With DFT (PBEsol), we obtain for the (001) face of V (Fd-3m, cubic) (4.6 Å thick film) a surface energy of 3.03 J/m². When V (bcc, Im-3m) is measured, the mean surface energy is 2.5 J/m². With r2SCAN meta-GGA, we obtain for the (0001) face of YBaKB6O12 (R3, rhombohedral) a surface energy of 0.45 J/m². Calculations on the (100) surface of BaAu2BiSb (P4/nmm) (4.9 Å film) with r2SCAN meta-GGA yield a surface energy of 0.50 J/m². With r2SCAN meta-GGA, we obtain for the (001) surface of Cu2Sb (P4/nmm) a surface energy of 0.49 J/m². Calculations on the (100) face of PtScGe (Pnma, orthorhombic) (outermost layer half a layer of Sc, subsurface PtGe) with r2SCAN meta-GGA yield a surface energy of 1.52 J/m². With r2SCAN+rVV10, we obtain for the (331) surface of half-Heusler TiNiSn (F-43m) (no spin) (remark: may be polar) a surface energy of 2.33 J/m². Calculations on the (110) face of Zr2HfSi2 (P4/mbm, tetragonal) (outermost layer half a layer of Hf, subsurface Zr) with r2SCAN meta-GGA yield a surface energy of 2.42 J/m². Calculations on the (110) face of Al2Ni2PtRu (P4mm, tetragonal) (9.9 Å thick film) with optB86b-vdW (remark: doubtful: it includes the strain energy of another functional's geometry) yield a surface energy of 2.10 J/m².